Calculated properties

- orthorhombic dinickel boride (Fddd): DFT (r2SCAN) n(Ni 3d) per atom summed over filled states 8.8, band center ε_3d − EF of occupied Ni states -2.33 eV, n(B 2p) per atom summed over filled states 2.7, band center ε_2p − EF of occupied B states -5.50 eV
- KNa4SbO5 (C2/m): DFT (r2SCAN) n(K 3p) per atom summed over filled states 5.9, occupied K 3p band center relative to the valence band maximum -12.63 eV, n(Sb 5s) per atom summed over filled states 0.8, occupied Sb 5s band center relative to the valence band maximum -7.16 eV, n(Sb 5p) per atom summed over filled states 1.2, occupied Sb 5p band center relative to the valence band maximum -3.64 eV
- triclinic V2RhAg2S6 (P-1): DFT (r2SCAN) n(Ag 4d) per atom summed over filled states 9.8, occupied Ag 4d band center relative to the valence band maximum -3.73 eV, n(Rh 4d) per atom summed over filled states 7.8, occupied Rh 4d band center relative to the valence band maximum -2.94 eV, n(V 3d) per atom summed over filled states 3.7, occupied V 3d band center relative to the valence band maximum -2.14 eV
- monoclinic ZnAg2Ba2 (C2/m): DFT (r2SCAN) n(Ba 5p) per atom summed over filled states 6.0, band center ε_5p − EF of occupied Ba states -14.31 eV, n(Ag 4d) per atom summed over filled states 9.9, band center ε_4d − EF of occupied Ag states -4.99 eV, n(Zn 3d) per atom summed over filled states 10, band center ε_3d − EF of occupied Zn states -7.56 eV
- triclinic NiCuF5 (P-1): r2SCAN+U n(Cu 3d) per atom summed over filled states 9.0, band center ε_3d − EF of occupied Cu states -3.20 eV, n(Ni 3d) per atom summed over filled states 7.9, band center ε_3d − EF of occupied Ni states -3.16 eV, n(F 2p) per atom summed over filled states 5.6, band center ε_2p − EF of occupied F states -3.06 eV
- monoclinic Bi2IrCoZr2 (Pm): DFT (r2SCAN) n(Bi 6s) per atom summed over filled states 1.6, occupied Bi 6s band center relative to the valence band maximum -11.50 eV, n(Bi 6p) per atom summed over filled states 3.6, occupied Bi 6p band center relative to the valence band maximum -3.37 eV
- orthorhombic Pd13Ni3 (Amm2): DFT (r2SCAN) n(Ni 3d) per atom summed over filled states 8.6, band center ε_3d − EF of occupied Ni states -2.37 eV, n(Pd 4d) per atom summed over filled states 9.3, band center ε_4d − EF of occupied Pd states -2.69 eV
- orthorhombic AlNb5Ta6 (Immm): DFT (r2SCAN) n(Ta 5d) per atom summed over filled states 4.0, band center ε_5d − EF of occupied Ta states -1.73 eV, n(Nb 4d) per atom summed over filled states 4.3, band center ε_4d − EF of occupied Nb states -1.73 eV, n(Al 3p) per atom summed over filled states 2.3, band center ε_3p − EF of occupied Al states -2.78 eV
- monoclinic Sn2Pd8P (C2/m): DFT (r2SCAN) n(P 3p) per atom summed over filled states 3.4, band center ε_3p − EF of occupied P states -5.23 eV
- tetragonal Co2GdB2 (I4/mmm): DFT (r2SCAN) n(B 2p) per atom summed over filled states 2.5, band center ε_2p − EF of occupied B states -3.47 eV
- trigonal LaSrTlCl6 (P-31c): r2SCAN+rVV10 n(Tl 6s) per atom summed over filled states 2.0, occupied Tl 6s band center relative to the valence band maximum -2.72 eV, n(Tl 6p) per atom summed over filled states 0.7, n(La 5d) per atom summed over filled states 1.5, n(La 4f) per atom summed over filled states 0.2, occupied La 4f band center relative to the valence band maximum -1.44 eV
- tetragonal CoMnYB2 (I-4m2): DFT (r2SCAN) n(B 2p) per atom summed over filled states 2.6, band center ε_2p − EF of occupied B states -3.02 eV
- monoclinic Ga2Zn2Ag2Mg (C2/m): DFT (r2SCAN) n(Ag 4d) per atom summed over filled states 9.8, band center ε_4d − EF of occupied Ag states -5.57 eV, n(Zn 3d) per atom summed over filled states 10, band center ε_3d − EF of occupied Zn states -7.85 eV, n(Ga 4s) per atom summed over filled states 1.6, band center ε_4s − EF of occupied Ga states -6.22 eV
- tetragonal Sn4GaCu3Ba2 (P-4m2): DFT (r2SCAN) n(Ba 5p) per atom summed over filled states 6.0, band center ε_5p − EF of occupied Ba states -13.52 eV, n(Cu 3d) per atom summed over filled states 9.8, band center ε_3d − EF of occupied Cu states -2.94 eV, n(Ga 4s) per atom summed over filled states 1.2, band center ε_4s − EF of occupied Ga states -6.57 eV
- orthorhombic Sn3PdLa (Cmmm): DFT (r2SCAN) n(La 5d) per atom summed over filled states 2.2, band center ε_5d − EF of occupied La states -2.15 eV, n(La 4f) per atom summed over filled states 0.1, band center ε_4f − EF of occupied La states -1.63 eV, n(Pd 4d) per atom summed over filled states 9.3, band center ε_4d − EF of occupied Pd states -3.75 eV
- monoclinic GaAu11Sr (C2/m): DFT (r2SCAN) n(Au 5d) per atom summed over filled states 9.8, band center ε_5d − EF of occupied Au states -4.44 eV, n(Ga 4s) per atom summed over filled states 1.4, band center ε_4s − EF of occupied Ga states -7.17 eV, n(Ga 4p) per atom summed over filled states 2.6, band center ε_4p − EF of occupied Ga states -4.22 eV
- orthorhombic Pd2Sc7Se2 (Imm2): DFT (r2SCAN) n(Sc 3d) per atom summed over filled states 1.8, band center ε_3d − EF of occupied Sc states -1.73 eV, n(Pd 4d) per atom summed over filled states 9.2, band center ε_4d − EF of occupied Pd states -3.92 eV, n(Se 4p) per atom summed over filled states 4.8, band center ε_4p − EF of occupied Se states -4.95 eV
- monoclinic C7H4AgNO2S2 (P2_1/c): r2SCAN+rVV10 n(N 2p) per atom summed over filled states 3.7, occupied N 2p band center relative to the valence band maximum -4.80 eV, n(H 1s) per atom summed over filled states 0.7, occupied H 1s band center relative to the valence band maximum -6.44 eV, n(S 3p) per atom summed over filled states 2.9, occupied S 3p band center relative to the valence band maximum -4.01 eV
- orthorhombic hafnium (Fmm2): DFT (r2SCAN) n(Hf 5d) per atom summed over filled states 3.0, band center ε_5d − EF of occupied Hf states -1.55 eV
- trigonal LaPbRbBr6 (P-31c): r2SCAN+rVV10 n(Rb 4p) per atom summed over filled states 6.0, occupied Rb 4p band center relative to the valence band maximum -9.15 eV, n(Pb 6s) per atom summed over filled states 2.0, occupied Pb 6s band center relative to the valence band maximum -5.97 eV, n(Pb 6p) per atom summed over filled states 1.3, n(La 5d) per atom summed over filled states 1.6
- orthorhombic GaScNiO4 (Imma): r2SCAN+U n(Ni 3d) per atom summed over filled states 8.2, occupied Ni 3d band center relative to the valence band maximum -2.77 eV, n(Sc 3d) per atom summed over filled states 1.2, occupied Sc 3d band center relative to the valence band maximum -3.55 eV, n(Ga 4s) per atom summed over filled states 0.5, occupied Ga 4s band center relative to the valence band maximum -6.23 eV
- monoclinic W2P3 (C2/m): DFT (r2SCAN) n(W 5d) per atom summed over filled states 5.2, band center ε_5d − EF of occupied W states -3.35 eV, n(P 3p) per atom summed over filled states 3.4, band center ε_3p − EF of occupied P states -4.21 eV
- trigonal RuInBa2O6 (P-3m1): DFT (r2SCAN) n(Ba 5p) per atom summed over filled states 5.9, occupied Ba 5p band center relative to the valence band maximum -11.30 eV, n(In 5s) per atom summed over filled states 0.5, occupied In 5s band center relative to the valence band maximum -6.08 eV, n(In 5p) per atom summed over filled states 0.7, occupied In 5p band center relative to the valence band maximum -4.17 eV
- hexagonal BiPdLa (P6_3/mmc): r2SCAN+rVV10 n(La 5d) per atom summed over filled states 2.0, band center ε_5d − EF of occupied La states -2.83 eV, n(La 4f) per atom summed over filled states 0.2, band center ε_4f − EF of occupied La states -2.01 eV, n(Pd 4d) per atom summed over filled states 9.4, band center ε_4d − EF of occupied Pd states -3.32 eV
- MgPtAuZn (I-4m2): DFT (r2SCAN) n(Pt 5d) per atom summed over filled states 9.4, band center ε_5d − EF of occupied Pt states -3.50 eV, n(Au 5d) per atom summed over filled states 9.7, band center ε_5d − EF of occupied Au states -5.48 eV, n(Zn 3d) per atom summed over filled states 10, band center ε_3d − EF of occupied Zn states -7.83 eV
- cubic GaCrNb6 (Pm-3): DFT (r2SCAN) n(Nb 4d) per atom summed over filled states 4.3, band center ε_4d − EF of occupied Nb states -1.90 eV, n(Cr 3d) per atom summed over filled states 4.9, band center ε_3d − EF of occupied Cr states -1.82 eV, n(Ga 4s) per atom summed over filled states 1.0, band center ε_4s − EF of occupied Ga states -7.09 eV
- orthorhombic Ga4Ba7Ge9 (Fmm2): DFT (r2SCAN) n(Ge 4s) per atom summed over filled states 1.5, band center ε_4s − EF of occupied Ge states -8.26 eV, n(Ge 4p) per atom summed over filled states 3.3, band center ε_4p − EF of occupied Ge states -2.47 eV
- tetragonal CoBi2O6 (P4_2/mnm): r2SCAN+U n(Bi 6s) per atom summed over filled states 1.0, band center ε_6s − EF of occupied Bi states -9.50 eV, n(Bi 6p) per atom summed over filled states 1.1, band center ε_6p − EF of occupied Bi states -4.68 eV, n(Co 3d) per atom summed over filled states 7.1, band center ε_3d − EF of occupied Co states -2.56 eV
- KPuP2S7 (P21/c): DFT (r2SCAN) n(K 3p) per atom summed over filled states 6.0, occupied K 3p band center relative to the valence band maximum -13.88 eV, n(Pu 6d) per atom summed over filled states 1.9, n(Pu 5f) per atom summed over filled states 5.3, occupied Pu 5f band center relative to the valence band maximum -0.66 eV, n(P 3p) per atom summed over filled states 2.8
- KCuCl2F (I4/mcm): r2SCAN+U n(K 3p) per atom summed over filled states 6.0, occupied K 3p band center relative to the valence band maximum -11.52 eV, n(Cu 3d) per atom summed over filled states 9.2, occupied Cu 3d band center relative to the valence band maximum -3.48 eV, n(Cl 3p) per atom summed over filled states 5.7, occupied Cl 3p band center relative to the valence band maximum -1.52 eV
- tetragonal Sn2AlNi7As2 (I4/mmm): DFT (r2SCAN) n(Sn 5p) per atom summed over filled states 2.6, band center ε_5p − EF of occupied Sn states -3.33 eV, n(As 4s) per atom summed over filled states 1.7, band center ε_4s − EF of occupied As states -11.35 eV, n(As 4p) per atom summed over filled states 3.6, band center ε_4p − EF of occupied As states -3.69 eV
- monoclinic Zn2LiNaBr6 (C2/c): r2SCAN+rVV10 n(Zn 3d) per atom summed over filled states 10, occupied Zn 3d band center relative to the valence band maximum -5.70 eV, n(Br 4p) per atom summed over filled states 5.7, occupied Br 4p band center relative to the valence band maximum -1.59 eV